We ran PBEsol on Sc2Se3 (P21/m) and found that its unit cell volume is 236.9 Å³ and its number of formula units Z is 2. When Y6As5F (C2/m) is calculated with r2SCAN, the unit cell volume is 567.8 Å³, the number of formula units Z is 2 and the volume per atom is 23.66 Å³. We ran MACE-MPA-0 (machine-learned potential) on ZrHf2La4O12 (R-3) and found that its unit cell volume (hexagonal axes) is 792.3 Å³, its number of atoms in the cell is 57 and its volume per atom is 13.90 Å³. We ran Hartree-Fock on Zn3Cd2S3Se2 (R3m) and found that its unit cell volume (hexagonal axes) is 762.0 Å³ and its number of formula units Z is 3. We ran r2SCAN+rVV10 on Ni2La2Cl (P-6m2) and found that its unit cell volume is 115.1 Å³, its number of formula units Z is 1 and its volume per atom is 23.02 Å³. When rhombohedral Sb (R-3m) is calculated with PBE, the unit cell volume (hexagonal axes) is 190.7 Å³, the number of atoms in the cell is 6 and the volume per atom is 31.78 Å³. We ran MS0 on B19 IrMo (Pmma) and found that its unit cell volume (Z = 2) is 57.88 Å³ and its volume per atom is 14.47 Å³. When RuScZr (Pmmm) is calculated with PET-OMat-S (machine-learned potential), the unit cell volume is 230.5 Å³ and the number of atoms in the cell is 12. When Al3B5N8 (P3m1) is calculated with r2SCAN+D3(BJ)-ATM, the unit cell volume (16 atoms) is 163.2 Å³. We ran HSE06 on PbAl2O4 (P6322) and found that its unit cell volume is 198.6 Å³, its number of formula units Z is 2 and its volume per atom is 14.18 Å³. We ran PET-OMAD-S (machine-learned potential) on α-CsPbI3 (Pm-3m) and found that its unit cell volume is 243.3 Å³ and its number of formula units Z is 1. When Pd3Ni2Ru4 (Immm) is calculated with MACE-MPA-0 (machine-learned potential), the unit cell volume is 247.7 Å³, the number of atoms in the cell is 18 and the volume per atom is 13.76 Å³. We ran r2SCAN on BaSrCaF6 (Imm2) and found that its unit cell volume (18 atoms) is 295.0 Å³. We ran HSE06 on Ge3Sb4O12 (I-43d) and found that its unit cell volume (Z = 4) is 1205 Å³. We ran r2SCAN on AlSc2Ge2 (P4/mbm) and found that its unit cell volume is 181.6 Å³, its number of atoms in the cell is 10 and its volume per atom is 18.16 Å³. When TiGaScMgO6 (R3) is calculated with r2SCAN, the unit cell volume (hexagonal axes, Z = 3) is 313.2 Å³ and the volume per atom is 10.44 Å³. When delafossite AgAlO2 (R-3m) is calculated with PET-MAD-S 1.6 (machine-learned potential), the unit cell volume (hexagonal axes, Z = 3) is 132.3 Å³ and the volume per atom is 11.02 Å³. When Hf3N4 (Pnma) is calculated with HSEsol+SOC, the unit cell volume (28 atoms) is 330.7 Å³ and the volume per atom is 11.81 Å³. When Hf4InPtN2 (P-6m2) is calculated with PET-OMat-S (machine-learned potential), the unit cell volume (Z = 1) is 129.1 Å³. We ran r2SCAN on Sn3Zn2CdS3Se3 (Cm) and found that its unit cell volume is 652.7 Å³ and its number of atoms in the cell is 24. When Ga3Sc5 (P63/mcm) is calculated with PET-OMAD-S (machine-learned potential), the unit cell volume is 324.6 Å³ and the number of atoms in the cell is 16. When PbCsI2Br (I4/mcm) is calculated with r2SCAN+rVV10, the unit cell volume (20 atoms) is 918.6 Å³. When SnSi3 (Pmm2) is calculated with PET-MAD-S 1.6 (machine-learned potential), the unit cell volume (8 atoms) is 187.6 Å³. We ran r2SCAN on LuLiGe (P63/mmc) and found that its unit cell volume is 111.8 Å³ and its number of formula units Z is 2. We ran rSCAN on rock-salt CsH (Fm-3m) and found that its unit cell volume is 257.6 Å³ and its number of atoms in the cell is 8. When BiNbSe4 (Cmmm) is calculated with PBEsol, the unit cell volume (Z = 2) is 329.6 Å³. When ZrRuO4 (I41md) is calculated with r2SCANh, the unit cell volume (24 atoms) is 280.6 Å³. When KCu2As (I41/amd) is calculated with r2SCAN+rVV10, the unit cell volume (Z = 4) is 394.6 Å³. When Rh2Ni3La (Cmmm) is calculated with r2SCAN, the unit cell volume is 183.0 Å³ and the number of atoms in the cell is 12. When ZnSrO2 (Cmcm) is calculated with MACE-MPA-0 (machine-learned potential), the unit cell volume is 228.9 Å³, the number of atoms in the cell is 16 and the volume per atom is 14.31 Å³. We ran r2SCAN on K3AsS4 (I-43m) and found that its unit cell volume (16 atoms) is 449.9 Å³. We ran r2SCAN on CsFeHfS3 (P-1) and found that its unit cell volume is 594.2 Å³, its number of atoms in the cell is 24 and its volume per atom is 24.76 Å³.